Formula & Symmetry & Method & Result \\
\hline
La2FeAlO6 & C2/m & DFT (PBE) & volume of the conventional unit cell (Z = 2) 237.4 Å³ \\
HfO$_{6}$Sn$_{2}$Zr & P4/mmm, no. 123 & DFT (PBE) & unit-cell volume 143.5 Å³; number of formula units Z 1 \\
Mg$_{3}$SSe$_{2}$ & I$\bar{4}$m2, no. 119 & PET-OMat-S (machine-learned potential) & unit-cell volume (Z = 2) 307.5 Å³ \\
CsNa$_{2}$O$_{6}$RbZr$_{2}$ & Amm2, no. 38 & DFT (PBEsol) & conventional cell volume 408.7 Å³; number of atoms in the cell 24 \\
Cd$_{7}$S$_{3}$SeTe$_{3}$ & R3m, no. 160 & DFT (PBEsol) & volume of the conventional unit cell (hexagonal axes) 973.5 Å³; number of formula units Z 3; volume per atom 23.18 Å³ \\
BaPtAu4 & Cmmm & DFT (PBEsol) & unit cell volume (12 atoms) 249.8 Å³; volume per atom 20.82 Å³ \\
AsBaMg$_{2}$P & P3m1, no. 156 & DFT-LDA & volume of the unit cell (Z = 1) 124.1 Å³ \\
Na$_{2}$O$_{13}$Ti$_{6}$ & C2/m, no. 12 & RPBE & unit cell volume (42 atoms) 539.7 Å³ \\
Mg$_{2}$O$_{4}$Zr & C2/c, no. 15 & DFT (r2SCAN) & cell volume V (84 atoms) 917.3 Å³ \\
BaCaPt & P4/nmm & PET-OMat-S (machine-learned potential) & unit-cell volume 191.5 Å³; number of formula units Z 2; volume per atom 31.91 Å³ \\
Mn$_{4}$SnTe$_{5}$ & C222$_{1}$, no. 20 & r2SCAN+rVV10 & volume of the unit cell 1038 Å³; number of formula units Z 4 \\
GeSeZn & P3m1, no. 156 & DFT-LDA & conventional cell volume 55.83 Å³; number of atoms in the cell 3 \\
Eu$_{3}$Ir$_{3}$Pr$_{4}$ & P6$_{3}$mc, no. 186 & PBE+U & volume of the conventional unit cell (20 atoms) 612.8 Å³ \\
AlInRh$_{2}$ & Fm$\bar{3}$m, no. 225 & r2SCAN+rVV10 & cell volume 236.6 Å³; number of formula units Z 4 \\
RbZn4As3 & P4/mmm & DFT (r2SCAN) & cell volume 178.7 Å³; number of formula units Z 1 \\
Ag2HgSiS4 & I-42m & PET-OMat-S (machine-learned potential) & unit-cell volume (Z = 2) 367.7 Å³ \\